First-principles data

- ruthenium niobium nitride (Ru3NbN4) in Pm-3m: PBEsol unit-cell volume (Z = 1) 78.90 Å³
- Sc6ZrSnO2 in Cm: HSE06 unit cell volume 374.4 Å³, number of atoms in the cell 20, volume per atom 18.72 Å³
- Mg3ErTe4 in Cmmm: PET-OMat-S (machine-learned potential) unit cell volume 444.6 Å³, number of atoms in the cell 16, volume per atom 27.79 Å³
- ordered Sn0.75Si0.25O2 in C2/m: r2SCAN cell volume (24 atoms) 262.4 Å³
- TeSe3 in P4/mmm: PET-OMAD-S (machine-learned potential) volume of the conventional unit cell (Z = 1) 96.09 Å³
- zinc-blende GaAs in F-43m: PBEsol cell volume V 181.4 Å³, number of formula units Z 4, volume per atom 22.67 Å³
- C2H2N2O in Pnma: LDA cell volume V (28 atoms) 278.3 Å³
- Li2MgGeS4 in I-4: PET-OMat-S+D3(BJ) (machine-learned potential) volume of the unit cell (Z = 2) 323.5 Å³, volume per atom 20.22 Å³
- FeSi2 in P4/mmm: PBEsol unit cell volume 36.65 Å³, number of formula units Z 1, volume per atom 12.22 Å³
- Sc7GaN8 in R-3m: PBE cell volume V (hexagonal axes) 542.9 Å³, number of formula units Z 3, volume per atom 11.31 Å³
- Zr2Tl in I4/mmm: PBEsol volume of the unit cell (6 atoms) 132.6 Å³
- HfPd2Cu in P4/mmm: r2SCAN unit cell volume (Z = 1) 62.52 Å³, volume per atom 15.63 Å³
- titanium oxide (TiO2) in P21/c: rigid-ion Morse (force field) cell volume 558.6 Å³, number of atoms in the cell 24, volume per atom 23.28 Å³
- lithium magnesium zinc arsenide (Li2MgZnAs2) in P-4m2: PBEsol volume of the conventional unit cell 109.2 Å³, number of formula units Z 1, volume per atom 18.20 Å³
- titanium niobium nitride (Ti2NbN3) in Cmmm: PBEsol unit-cell volume (24 atoms) 233.8 Å³
- WPtS4 in P-6m2: LDA unit-cell volume (6 atoms) 106.7 Å³